Computed values

Nb2O5 (niobium oxide) (C2/m, #12) (compare: structure) was studied in LDA against the same structure relaxed again, where its LDA energy relative to the lower-energy structure reported for its trial equals 47 meV/atom.